DFT results

1. C9H6F3NOS in P2_1: r2SCAN+rVV10 elastic constant (C11) 13.1 GPa, elastic constant (C12) 10.8 GPa, elastic constant (C13) 7.6 GPa, elastic constant (C22) 17.0 GPa, elastic constant (C23) 6.5 GPa, elastic constant (C33) 24.3 GPa
2. defect chalcopyrite manganese thiogallate: r2SCAN and HSE06 elastic constant (C11) 63.0 GPa, elastic constant (C12) 29.7 GPa, elastic constant (C13) 37.7 GPa, elastic constant (C33) 67.2 GPa, elastic constant (C44) 36.6 GPa, elastic constant (C66) 31.1 GPa
3. BaCa2Mg3 in P4/mmm: r2SCAN elastic constant (C11) 24.1 GPa, elastic constant (C12) 22.0 GPa, elastic constant (C13) 18.9 GPa, elastic constant (C33) 29.2 GPa, elastic constant (C44) 19.2 GPa, elastic constant (C66) 24.5 GPa
4. AlCu6Ga in P-6m2: r2SCAN elastic constant (C11) 217 GPa, elastic constant (C12) 136 GPa, elastic constant (C13) 93.4 GPa, elastic constant (C33) 273 GPa, elastic constant (C44) 53.7 GPa
5. Ni2O6SbSc in R3: PBEsol+U elastic constant (C11) 302 GPa, elastic constant (C12) 139 GPa, elastic constant (C13) 127 GPa, elastic constant (C33) 271 GPa, elastic constant (C44) 96.4 GPa, elastic constant (C14) -5.0 GPa
6. MnSb2Se4 in C2/m: r2SCAN+rVV10 elastic constant (C11) 57.3 GPa, elastic constant (C12) 29.1 GPa, elastic constant (C13) 15.0 GPa, elastic constant (C22) 85.1 GPa, elastic constant (C23) 16.4 GPa, elastic constant (C33) 29.4 GPa
7. NiPSr in Cmce: r2SCAN elastic constant (C44) 83.9 GPa, elastic constant (C55) 20.1 GPa, elastic constant (C66) 18.1 GPa
8. La2TiRh4P3 in P-4m2: r2SCAN elastic constant (C11) 221 GPa, elastic constant (C12) 117 GPa, elastic constant (C13) 133 GPa, elastic constant (C33) 202 GPa, elastic constant (C44) 67.8 GPa, elastic constant (C66) 86.1 GPa